1. YFeRhGe2 (I-4m2): r2SCAN (remark: metallic, and in good metals electrons carry most of the heat) B/G 2.62, P-wave velocity V_P 5.03 km/s, transverse speed of sound 2.53 km/s, average speed of sound 2.84 km/s, Debye characteristic temperature 327 K, minimum phonon thermal conductivity 0.84 W/(m K)
2. CoRbO6Cl (P312, #149): PBEsol (remark: without LO-TO splitting) highest phonon wavenumber at q = 0 (without LO–TO splitting) 751 1/cm
3. Nb5S8 (C2/m, #12): r²SCAN+rVV10 ΔH_f -1.30 eV/atom
4. monoclinic WCaSr2O6, Sr_Ca center, optimal growth conditions for forming the defect: r²SCAN with HSE06 band edges (remark: further charges may be stable) E_form (E_F at midgap) 0.28 eV
5. AuNi2Ca6 (Immm, #71): r2SCAN average net Bader charge per Ca atom 1.16 e, average net Bader charge per Ni atom -1.86 e, average net Bader charge per Au atom -2.37 e
6. AlGaMgSe4 (I-4, #82), 600 K: r²SCAN+rVV10 median mean free path of heat carriers 41 nm, median group velocity v_g of the heat carriers 2.3 km/s, κ-weighted median phonon relaxation time 16 ps
7. AgTeS2 (Pmn21, #31): r2SCAN unit cell dimension a 3.652 angstrom, lattice parameter b 7.484 angstrom, c 7.297 angstrom, mass density 4.989 g/cc, average nearest-neighbor distance 2.371 angstrom, shortest Te nearest-neighbour distance 2.315 angstrom
8. barium triselenide (P-421m, #113), p-type conduction: HSE06+SOC maximum power factor divided by relaxation time at 300 K 23 ×10¹⁰ W/(m K² s), maximum power factor divided by relaxation time at 600 K 46 ×10¹⁰ W/(m K² s), maximum power factor divided by relaxation time at 900 K 54 ×10¹⁰ W/(m K² s)
9. MgRuAl (Pmmm): MACE-MPA-0 (machine-learned potential) V/N 18.5 Å^3/atom
10. GaMg (C2/m, #12): r2SCAN interband imaginary permittivity ε″ at 0.5 eV 134, interband imaginary permittivity ε″ at 0.75 eV 81, interband imaginary permittivity ε″ at 1 eV 56, interband imaginary permittivity ε″ at 1.25 eV 48, interband imaginary permittivity ε″ at 1.5 eV 37, interband imaginary permittivity ε″ at 2 eV 21
11. Fe3Co2Pt6Ni (Amm2): EAM (force field) (remark: without LO-TO splitting) highest phonon wavenumber at q = 0 (without LO–TO splitting) 240 1/cm
12. AlCuLuLi (F-43m, #216): r2SCAN onset of interband transitions 0.66 eV, fraction of incident sunlight absorbed by an opaque specimen 49 %, daylight transmittance of a 10 nm film 27 %, average interband dielectric loss factor ε″ over the 800–2500 nm band 24
13. Al4Zn2Pr2SiGe (Amm2, #38): PBEsol magnetic moment per atom 0.47 μB per atom
14. MnNaCs2H6 (P-3m1, #164), 120° spin spiral: CAM-B3LYP magnetic moment per atom 0.00 μB per atom
15. Ta2RuB2 (P4/mnc): r2SCAN ΔH_f -0.73 eV/atom
16. FrK2TaTe4 (I-42m): r²SCAN+rVV10 shifted to the HSE06 gap calculated excess of the optical onset over the energy gap 0.05 eV, energy at which direct absorption first reaches 10 per micrometre 2.45 eV, 589 nm absorption coefficient due to k-conserving transitions 2.5 per μm, ideal solar cell efficiency for a 0.5 μm thick absorber with direct absorption only 22.9 %
17. C13H14FNO6 (P-1, #2): r²SCAN+rVV10 m_e*[100] 3.6 mₑ, conduction-band effective mass 6° off the ac-plane normal 19 mₑ
18. SnCa2GeN4 (Pmn21, #31): r2SCAN ε_s 11.0
19. Mg2BaN2 (P-3m1, #164): PBEsol average lattice thermal conductivity at 300 K 4.805 W/(m K), basal-plane (⊥ c) lattice thermal conductivity at T = 300 K 5.623 W/(m K), c-axis lattice thermal conductivity at 300 K 3.168 W/(m K), average lattice thermal conductivity of the isotopically pure crystal at 300 K 4.853 W/(m K)
20. TiZr6Sb2 (P-62m, #189): r2SCAN average net Bader charge per Zr atom 0.81 e, average net Bader charge per Ti atom -1.14 e, average net Bader charge per Sb atom -1.84 e
21. CsTl(BH4)2 (R-3m): r2SCAN V/N 14.6 Å^3/atom
22. KCa(NH2)3 (P21/c): r2SCAN mean on-site interatomic force constant (IFC) for K 33 N/m, mean on-site interatomic force constant (IFC) for Ca 130 N/m, mean on-site interatomic force constant (IFC) for N 507 N/m, mean on-site interatomic force constant (IFC) for H 248 N/m
23. Al4AuCu3Sr2 (P-4m2, #115): r2SCAN ħω_p 5.17 eV, √⟨v_F²⟩ 6.77 ×10⁵ m/s, bulk resistivity × electron mean free path 12.9 ×10⁻¹⁶ Ω m², minimum plasma frequency 3.91 eV, largest intraband plasma frequency 5.70 eV, figure of merit ρλ along the optimal transport axis 10.3 ×10⁻¹⁶ Ω m²
24. ZnCdBa2O2S2 (11-20) (P3m1, #156), 10.2-Å-thick slab: HSE06 surface IP 5.12 eV
25. tetragonal NdSF(001)/tetragonal SnO(001) interface: r²SCAN+rVV10 separation work 0.74 J/m^2, shortest interatomic distance across the interface 3.34 angstrom, interface dipole potential 0.87 eV
26. La2Ag (P4/mmm): r2SCAN incompressibility 36 GPa
27. Cu3SbS4 (Pmn21), electrons: HSE06+SOC thermopower S with 1e+18 carriers/cm³ at 600 K -347 μV/K, thermopower S with 1e+19 carriers/cm³ at 600 K -189 μV/K, thermopower S with 1e+20 carriers/cm³ at 600 K -125 μV/K, thermopower S with 1e+21 carriers/cm³ at 600 K -83 μV/K
28. SnKAs (P3m1, #156): PBEsol lowest optical phonon frequency at Γ (imaginary shown as negative) 88.69 1/cm
29. AlPdPt2 (Fmmm, #69): r2SCAN principal EFG component V_zz at the Pd site 5.00 ×10²¹ V/m², η_Q(Pd) 0.90, abs(C_Q) for Pd 79.8 MHz, highest NQR transition frequency for Pd 21.5 MHz, principal EFG component V_zz at the Al site -1.31 ×10²¹ V/m², η_Q(Al) 0.41
30. Al4CoFe3 (104) (P4/mmm, #123), Al4CoFe3 termination above Al4CoFe3: r2SCAN direction-averaged surface stress (tensile positive) 1.6 N/m
31. InZnPd (I4/mmm, #139): r2SCAN incompressibility 98 GPa
32. Ir4Mg3U (P4/mmm, #123): r2SCAN maximum atomic magnetic moment μ_max 0.71 μB, J_s 0.05 T, magnitude of the spin polarisation P at the Fermi energy 28 %, E(lowest non-FM order) − E(FM) 16 meV per magnetic atom